First-principles data

[r2SCAN+rVV10] CaHgUBr6 in P-31c: saturation magnetization = 0.063 T
[optB88-vdW] TiIr2Au in P4/mmm (remark: doubtful: it includes the strain energy of another functional's geometry): enthalpy of formation = -0.5 eV per atom
[r²SCAN] Ge₂Sr₃Zn₂ in C2/m: elastic stiffness constant C44 = 29.1 GPa, elastic stiffness constant C55 = 24.6 GPa, elastic stiffness constant C66 = 25.7 GPa, elastic stiffness constant C15 = 11.7 GPa, elastic stiffness constant C25 = -2.8 GPa, elastic stiffness constant C35 = 10.6 GPa
[r2SCAN+D3(BJ)] Ta2Pt3S2Se8 in C2/m: average distance d_avg from Ta to the 6 nearest atoms = 2.607 angstrom
[PET-OMat-S (machine-learned potential)] Sc2Te in I4/mmm, +1.5% biaxial strain in the (001) plane: wavenumber of the lowest-lying optical phonon at the Brillouin zone centre (negative if imaginary) = 81.99 cm⁻¹
[r²SCAN] Nb₆SbTa₅ in Immm: mean atoms-in-molecules (AIM) charge on Ta = -0.03 e, mean atoms-in-molecules (AIM) charge on Nb = 0.20 e, mean atoms-in-molecules (AIM) charge on Sb = -1.01 e
[r²SCAN] Fe₂GaNi₆ in C2/m: bulk resistivity times mean free path along the axis where the product is largest = 12.2 ×10⁻¹⁶ Ω m², transport spin polarization = 85 %
[r²SCAN] Ti5Ge3O in P63/mcm: elastic stiffness constant C11 = 322 GPa, elastic stiffness constant C12 = 109 GPa, elastic stiffness constant C13 = 77.1 GPa, elastic stiffness constant C33 = 297 GPa, elastic stiffness constant C44 = 101 GPa
[GGA-PBEsol] MgNa2SnS4 in I-4, on the lattice of MgNa2SnSe4: nearest-neighbor distance averaged over all atoms = 2.589 angstrom, ⟨d_NN⟩ (S site, 4-fold coordination) = 2.743 angstrom
[r²SCAN] Ir₃Pt in R3̄m, Mössbauer signal from 193Ir nuclei: average Mössbauer isomer shift (IS) referenced to iridium metal = -0.07 mm/s
[r2SCAN+SOC] Pd8AgAu in P2/m: mean atomic volume = 15 Å³ per atom
[GGA-PBEsol] ZnTaVO6 in P1, +3% biaxial strain in the (001) plane, other dimensions held: calculated energy gap = 2.5 eV
[r²SCAN] As₂Pd₃Rh in Ibam: 4d-projected electron count per Rh site in the occupied bands = 8.2, rhodium 4d band centre (filled states only, Fermi level at zero) = -3.51 eV, 4d-projected electron count per Pd site in the occupied bands = 9.2, palladium 4d band centre (filled states only, Fermi level at zero) = -3.42 eV, 4s-projected electron count per As site in the occupied bands = 1.6, arsenic 4s band centre (filled states only, Fermi level at zero) = -12.47 eV
[r2SCAN+rVV10] Cmcm Pd3S(110) on P212121 Ag2GeO3(011) (remark: this method failed a lab check: work of separation): work per unit area to separate the interface into two free surfaces = 1.88 J m⁻²
[r²SCAN] Ca₂Na₃O₆Os in C2/m: modulus of rigidity (G) = 51.6 GPa, Young modulus = 128 GPa, Poisson's ratio σ = 0.25, crystal density = 4.78 g/cc, inverse volume compressibility = 82.2 GPa, universal anisotropy index (5G_V/G_R + K_V/K_R − 6) = 0.57
[r2SCAN+U] spinel ZnFe2O4 in Fd-3m, neutral Fe vacancy, Fe-rich: change in total magnetization = 4 μ_B
[TASK] Br₄Cs₃Rb in Cmmm: calculated energy gap = 7.6 eV
[r2SCAN+U] CaCl₈Li₂Np in P1̄: saturation magnetization = 0.11 T
[GGA-PBEsol] Be₂Mg₂S₃Te in Pmmm: density of electronic states g(E) within roughly 0.2 eV on either side of the Fermi level = 0.094 states/eV per atom
[r2SCAN+U] ZrVSi2O7 in C2: electron DOS effective mass = 2.8 m₀, CB effective density of states at 300 K = 1.2e+20 cm⁻³, energy separation to the next conduction band of the same spin = 0.20 eV, hole density-of-states effective mass = 29 m₀, valence band effective density of states N_v at 300 K = 4e+21 cm⁻³, energy separation to the next valence band of the same spin = 0.00 eV
[HSE] normal spinel Mg2TiO4 in Fd-3m, Mg vacancy: E(−2/−1) - E_VBM = 1.55 eV, E_CBM - E(−2/−1) = 4.75 eV
[r²SCAN] AlNiSi in Pnma: absorption cross section per particle volume (C_abs/V) for a small sphere immersed in water, 400 to 700 nm = 17 μm²/μm³, absorption cross section per particle volume (C_abs/V) for a small sphere immersed in water, 700 to 1350 nm = 7.6 μm²/μm³
[r2SCAN+U] CoLu₂O₁₄S₂Te₂ in P1̄, at a temperature of 600 K: frequency at 50% cumulative lattice thermal conductivity for 100 nm grains = 42 cm⁻¹, frequency at 90% cumulative lattice thermal conductivity for 100 nm grains = 233 cm⁻¹
[r²SCAN] Ba₂O₆ScZr in Fm3̄m: Zr–O nearest-neighbor distance = 2.09 angstrom, Sc–O nearest-neighbor distance = 2.10 angstrom, Ba–O nearest-neighbor distance = 2.97 angstrom